| Formula | Space group | System | Functional | Remark | Result |
|---|---|---|---|---|---|
| (NH4)2NaAlF6 | Fm-3m | electrons | HSE06 + SOC | - | Seebeck coefficient (1e+18 cm⁻³ doping, 600 K) -502 uV/K; Seebeck coefficient (1e+19 cm⁻³ doping, 600 K) -306 uV/K; Seebeck coefficient (1e+20 cm⁻³ doping, 600 K) -130 uV/K |
| Ca₃IrC₃N₃ | P6₃/m | conduction electrons | HSE06 + SOC | - | Seebeck coefficient (1e+18 cm⁻³ doping, 600 K) -548 uV/K; Seebeck coefficient (1e+19 cm⁻³ doping, 600 K) -352 uV/K; Seebeck coefficient (1e+20 cm⁻³ doping, 600 K) -168 uV/K; Seebeck coefficient (1e+21 cm⁻³ doping, 600 K) -48 uV/K |
| ordered Hf₀.₅Zr₀.₅O₂ | P1̄ | holes | r²SCAN + SOC | - | Seebeck coefficient (1e+18 cm⁻³ doping, 600 K) 754 uV/K; Seebeck coefficient (1e+19 cm⁻³ doping, 600 K) 556 uV/K; Seebeck coefficient (1e+20 cm⁻³ doping, 600 K) 358 uV/K; Seebeck coefficient (1e+21 cm⁻³ doping, 600 K) 162 uV/K |
| HgAg₂GeTe₄ | I4̄ | holes | HSE06 + SOC | - | Seebeck coefficient (1e+18 cm⁻³ doping, 600 K) 276 uV/K; Seebeck coefficient (1e+19 cm⁻³ doping, 600 K) 336 uV/K; Seebeck coefficient (1e+20 cm⁻³ doping, 600 K) 162 uV/K; Seebeck coefficient (1e+21 cm⁻³ doping, 600 K) 58 uV/K |
| PbBa₂ | Pnma | conduction electrons | HSE06 + SOC | - | Seebeck coefficient (1e+18 cm⁻³ doping, 600 K) -175 uV/K; Seebeck coefficient (1e+19 cm⁻³ doping, 600 K) -251 uV/K; Seebeck coefficient (1e+20 cm⁻³ doping, 600 K) -124 uV/K; Seebeck coefficient (1e+21 cm⁻³ doping, 600 K) -58 uV/K |
| cubic strontium hafnate | - | holes | r²SCAN + SOC | - | Seebeck coefficient (1e+18 cm⁻³ doping, 600 K) 821 uV/K; Seebeck coefficient (1e+19 cm⁻³ doping, 600 K) 623 uV/K; Seebeck coefficient (1e+20 cm⁻³ doping, 600 K) 425 uV/K; Seebeck coefficient (1e+21 cm⁻³ doping, 600 K) 232 uV/K |
| LiGeNbO5 | Pnma | holes | r²SCAN + SOC | - | Seebeck coefficient (1e+18 cm⁻³ doping, 600 K) 760 uV/K; Seebeck coefficient (1e+19 cm⁻³ doping, 600 K) 562 uV/K; Seebeck coefficient (1e+20 cm⁻³ doping, 600 K) 364 uV/K; Seebeck coefficient (1e+21 cm⁻³ doping, 600 K) 167 uV/K |
| ZrSrTeO₆ | P3̄1c | holes | HSE06 + SOC | - | Seebeck coefficient (1e+18 cm⁻³ doping, 600 K) 807 uV/K; Seebeck coefficient (1e+19 cm⁻³ doping, 600 K) 608 uV/K; Seebeck coefficient (1e+20 cm⁻³ doping, 600 K) 410 uV/K; Seebeck coefficient (1e+21 cm⁻³ doping, 600 K) 216 uV/K |
| ordered Bi₂Te₁.₅S₁.₅ | R3m | holes | HSE06 + SOC | - | Seebeck coefficient (1e+20 cm⁻³ doping, 600 K) 109 uV/K; Seebeck coefficient (1e+21 cm⁻³ doping, 600 K) 89 uV/K |
| PdK₂H₄ | I4/mmm | conduction electrons | HSE06 + SOC | - | Seebeck coefficient (1e+18 cm⁻³ doping, 600 K) -563 uV/K; Seebeck coefficient (1e+19 cm⁻³ doping, 600 K) -366 uV/K; Seebeck coefficient (1e+20 cm⁻³ doping, 600 K) -183 uV/K; Seebeck coefficient (1e+21 cm⁻³ doping, 600 K) -84 uV/K |
| scandium niobate | C2/m | conduction electrons | r²SCAN + SOC | - | Seebeck coefficient (1e+18 cm⁻³ doping, 600 K) -609 uV/K; Seebeck coefficient (1e+19 cm⁻³ doping, 600 K) -411 uV/K; Seebeck coefficient (1e+20 cm⁻³ doping, 600 K) -221 uV/K; Seebeck coefficient (1e+21 cm⁻³ doping, 600 K) -73 uV/K |
| In2Te3 | Cc | holes | HSE06 + SOC | - | Seebeck coefficient (1e+18 cm⁻³ doping, 600 K) 512 uV/K; Seebeck coefficient (1e+19 cm⁻³ doping, 600 K) 318 uV/K; Seebeck coefficient (1e+20 cm⁻³ doping, 600 K) 156 uV/K; Seebeck coefficient (1e+21 cm⁻³ doping, 600 K) 62 uV/K |
| InBa₃B₉O₁₈ | P6₃/m | conduction electrons | HSE06 + SOC | - | Seebeck coefficient (1e+18 cm⁻³ doping, 600 K) -510 uV/K; Seebeck coefficient (1e+19 cm⁻³ doping, 600 K) -314 uV/K; Seebeck coefficient (1e+20 cm⁻³ doping, 600 K) -131 uV/K |
| MgCaSrP₂ | Cmc2₁ | holes | HSE06 + SOC | - | Seebeck coefficient (1e+18 cm⁻³ doping, 600 K) 547 uV/K; Seebeck coefficient (1e+19 cm⁻³ doping, 600 K) 351 uV/K; Seebeck coefficient (1e+20 cm⁻³ doping, 600 K) 175 uV/K; Seebeck coefficient (1e+21 cm⁻³ doping, 600 K) 80 uV/K |
| ordered Mg₀.₇₅Zn₀.₂₅S | P4̄3m | holes | HSE06 + SOC | - | Seebeck coefficient (1e+18 cm⁻³ doping, 600 K) 760 uV/K; Seebeck coefficient (1e+19 cm⁻³ doping, 600 K) 562 uV/K; Seebeck coefficient (1e+20 cm⁻³ doping, 600 K) 366 uV/K; Seebeck coefficient (1e+21 cm⁻³ doping, 600 K) 182 uV/K |
| ordered RuAs₁.₅P₀.₅ | Pm | conduction electrons | HSE06 + SOC | - | Seebeck coefficient (1e+18 cm⁻³ doping, 600 K) -595 uV/K; Seebeck coefficient (1e+19 cm⁻³ doping, 600 K) -398 uV/K; Seebeck coefficient (1e+20 cm⁻³ doping, 600 K) -210 uV/K; Seebeck coefficient (1e+21 cm⁻³ doping, 600 K) -73 uV/K |
| strontium zirconate | Cmcm | conduction electrons | r²SCAN + SOC | - | Seebeck coefficient (1e+18 cm⁻³ doping, 600 K) -584 uV/K; Seebeck coefficient (1e+19 cm⁻³ doping, 600 K) -388 uV/K; Seebeck coefficient (1e+20 cm⁻³ doping, 600 K) -207 uV/K; Seebeck coefficient (1e+21 cm⁻³ doping, 600 K) -96 uV/K |
| VBO₄ | I4̄ | holes | r²SCAN + SOC | - | Seebeck coefficient (1e+18 cm⁻³ doping, 600 K) 854 uV/K; Seebeck coefficient (1e+19 cm⁻³ doping, 600 K) 656 uV/K; Seebeck coefficient (1e+20 cm⁻³ doping, 600 K) 457 uV/K; Seebeck coefficient (1e+21 cm⁻³ doping, 600 K) 262 uV/K |
| ZnYAsO | P4/nmm | conduction electrons | r²SCAN + SOC | - | Seebeck coefficient (1e+18 cm⁻³ doping, 600 K) -714 uV/K; Seebeck coefficient (1e+19 cm⁻³ doping, 600 K) -516 uV/K; Seebeck coefficient (1e+20 cm⁻³ doping, 600 K) -321 uV/K; Seebeck coefficient (1e+21 cm⁻³ doping, 600 K) -148 uV/K |
| scheelite-type HfSiO4 | I41/a | holes | r²SCAN + SOC | - | Seebeck coefficient (1e+18 cm⁻³ doping, 600 K) 808 uV/K; Seebeck coefficient (1e+19 cm⁻³ doping, 600 K) 610 uV/K; Seebeck coefficient (1e+20 cm⁻³ doping, 600 K) 412 uV/K; Seebeck coefficient (1e+21 cm⁻³ doping, 600 K) 221 uV/K |
| WY₂Ba₃O₉ | P3̄m1 | holes | HSE06 + SOC | - | Seebeck coefficient (1e+18 cm⁻³ doping, 600 K) 772 uV/K; Seebeck coefficient (1e+19 cm⁻³ doping, 600 K) 574 uV/K; Seebeck coefficient (1e+20 cm⁻³ doping, 600 K) 379 uV/K; Seebeck coefficient (1e+21 cm⁻³ doping, 600 K) 206 uV/K |
| Li6WN4 | P42/nmc | holes | r²SCAN + SOC | - | Seebeck coefficient (1e+18 cm⁻³ doping, 600 K) 726 uV/K; Seebeck coefficient (1e+19 cm⁻³ doping, 600 K) 528 uV/K; Seebeck coefficient (1e+20 cm⁻³ doping, 600 K) 334 uV/K; Seebeck coefficient (1e+21 cm⁻³ doping, 600 K) 164 uV/K |
| AlY₂F₉ | P3̄m1 | conduction electrons | HSE06 + SOC | - | Seebeck coefficient (1e+18 cm⁻³ doping, 600 K) -526 uV/K; Seebeck coefficient (1e+19 cm⁻³ doping, 600 K) -330 uV/K; Seebeck coefficient (1e+20 cm⁻³ doping, 600 K) -150 uV/K |
| strontium thiogallate | Cccm | holes | r²SCAN + SOC | - | Seebeck coefficient (1e+18 cm⁻³ doping, 600 K) 708 uV/K; Seebeck coefficient (1e+19 cm⁻³ doping, 600 K) 510 uV/K; Seebeck coefficient (1e+20 cm⁻³ doping, 600 K) 313 uV/K; Seebeck coefficient (1e+21 cm⁻³ doping, 600 K) 124 uV/K |
| zinc disulfate | P1̄ | conduction electrons | HSE06 + SOC | - | Seebeck coefficient (1e+18 cm⁻³ doping, 600 K) -505 uV/K; Seebeck coefficient (1e+19 cm⁻³ doping, 600 K) -309 uV/K; Seebeck coefficient (1e+20 cm⁻³ doping, 600 K) -133 uV/K |
| In₂GeS | I4̄2d | conduction electrons | HSE06 + SOC | - | Seebeck coefficient (1e+18 cm⁻³ doping, 600 K) -233 uV/K; Seebeck coefficient (1e+19 cm⁻³ doping, 600 K) -90 uV/K |
| monazite-type yttrium phosphate | - | holes | r²SCAN + SOC | The holes are so heavy that they may hop rather than move in bands, which the calculation assumes | Seebeck coefficient (1e+18 cm⁻³ doping, 600 K) 789 uV/K; Seebeck coefficient (1e+19 cm⁻³ doping, 600 K) 590 uV/K; Seebeck coefficient (1e+20 cm⁻³ doping, 600 K) 392 uV/K; Seebeck coefficient (1e+21 cm⁻³ doping, 600 K) 194 uV/K |
| K₅Te₃ | I4/m | holes | r²SCAN + SOC | The undoped crystal's own electrons and holes change the coefficient by 10 μV/K or more up to 10¹⁹ per cm³ at 300 K, up to 10²¹ at 600 K and up to 10²¹ at 900 K, and the second set's often at heavier doping and lower temperature too. Those values, of which some even have their sign reversed, hang on the gap, and on giving electrons and holes the same relaxation time. r2SCAN usually makes a gap too narrow. HSE06 gives these bands a gap of 0.75 eV; The holes are so heavy that they may hop rather than move in bands, which the calculation assumes | Seebeck coefficient (1e+18 cm⁻³ doping, 600 K) -304 uV/K; Seebeck coefficient (1e+19 cm⁻³ doping, 600 K) -313 uV/K; Seebeck coefficient (1e+20 cm⁻³ doping, 600 K) -176 uV/K; Seebeck coefficient (1e+21 cm⁻³ doping, 600 K) 136 uV/K |
| Ga₂In₆PdO₈ | Fm3̄m | conduction electrons | HSE06 + SOC | - | Seebeck coefficient (1e+18 cm⁻³ doping, 600 K) -382 uV/K; Seebeck coefficient (1e+19 cm⁻³ doping, 600 K) -194 uV/K; Seebeck coefficient (1e+20 cm⁻³ doping, 600 K) -67 uV/K |
| Bi₂Ba₃TeO₉ | P3̄c1 | holes | HSE06 + SOC | - | Seebeck coefficient (1e+18 cm⁻³ doping, 600 K) 692 uV/K; Seebeck coefficient (1e+19 cm⁻³ doping, 600 K) 493 uV/K; Seebeck coefficient (1e+20 cm⁻³ doping, 600 K) 295 uV/K; Seebeck coefficient (1e+21 cm⁻³ doping, 600 K) 98 uV/K |
| cubic strontium fluoride | - | conduction electrons | HSE06 + SOC | - | Seebeck coefficient (1e+18 cm⁻³ doping, 600 K) -499 uV/K; Seebeck coefficient (1e+19 cm⁻³ doping, 600 K) -303 uV/K; Seebeck coefficient (1e+20 cm⁻³ doping, 600 K) -128 uV/K |
| AgGe₂As₃ | Cc | holes | HSE06 + SOC | - | Seebeck coefficient (1e+18 cm⁻³ doping, 600 K) 22 uV/K; Seebeck coefficient (1e+19 cm⁻³ doping, 600 K) 37 uV/K; Seebeck coefficient (1e+20 cm⁻³ doping, 600 K) 94 uV/K; Seebeck coefficient (1e+21 cm⁻³ doping, 600 K) 34 uV/K |